First-principles data

r²SCAN+rVV10 run on CdCl2-type CoCl2 [R-3m] finished: unit cell volume (hexagonal axes) = 183.2 Å³, number of atoms in the cell = 9
rev-vdW-DF2 run on ordered Si3.5Ge0.5C3 [No. 160] finished: unit cell volume (hexagonal axes) = 513.0 Å³, number of atoms in the cell = 42, volume per atom = 12.21 Å³
r²SCAN+U run on Fe3TiO6 [P1] finished: unit cell volume = 212.6 Å³, number of formula units Z = 2, volume per atom = 10.63 Å³
r2SCAN meta-GGA run on Al3CuP2Se2 [No. 115] finished: unit cell volume (8 atoms) = 168.5 Å³, volume per atom = 21.06 Å³
rev-vdW-DF2 run on PdGeTe4 [P2/m] finished: unit cell volume = 155.7 Å³, number of formula units Z = 1
GGA-PBEsol run on Se2TeZn3 [No. 157] finished: unit cell volume (Z = 2) = 290.4 Å³
r2SCAN meta-GGA run on CuKS3Th [No. 63] finished: unit cell volume = 602.7 Å³, number of atoms in the cell = 24
GGA-PBEsol run on Hf2MnAu [P4/mmm] finished: unit cell volume (4 atoms) = 68.25 Å³
r2SCAN meta-GGA run on Li2MgCl4 [Imma] finished: unit cell volume (28 atoms) = 564.8 Å³, volume per atom = 20.17 Å³
GGA-PBEsol run on AgAl3CuY3Zn [No. 174] finished: unit cell volume (Z = 1) = 176.0 Å³
MACE-MPA-0 (machine-learned potential) run on Ni2ZnSn4 [C2/m] finished: unit cell volume (14 atoms) = 283.1 Å³
Tersoff (force field) run on AsGa finished: unit cell volume (8 atoms) = 180.6 Å³
r²SCAN+U run on Cu3GeO4 [I-42m] finished: unit cell volume = 188.0 Å³, number of formula units Z = 2, volume per atom = 11.75 Å³
PET-OMat-S (machine-learned potential) run on GePd7 [No. 225] finished: unit cell volume = 487.6 Å³, number of atoms in the cell = 32
GGA-PBEsol run on CNTaV [No. 160] finished: unit cell volume (hexagonal axes) = 118.0 Å³, number of formula units Z = 3
r²SCAN+rVV10 run on Si2H7NS [Cc] finished: unit cell volume = 523.0 Å³, number of formula units Z = 4, volume per atom = 11.89 Å³